orthorhombic Ga3Sc3Si in Imm2
functional: DFT (r2SCAN)
field gradient Vzz (Si): -1.48 ×10²¹ V/m²
field gradient's asymmetry (Si): 0.56

orthorhombic Cu2SrBaAs4 in Amm2
functional: DFT (r2SCAN)
absorption of a small sphere in water (400 to 700 nm): 20 μm²/μm³
absorption of a small sphere in water (700 to 1350 nm): 6.8 μm²/μm³

Sc2CrCo3 in P63/mmc
functional: DFT (r2SCAN)
magnetisation: 0.46 T
spin polarisation at Fermi level: 4 %

monoclinic BiPd2BaSb in P21/m
functional: r²SCAN+rVV10
absorption of a small sphere in water (400 to 700 nm): 27 μm²/μm³
absorption of a small sphere in water (700 to 1350 nm): 7.0 μm²/μm³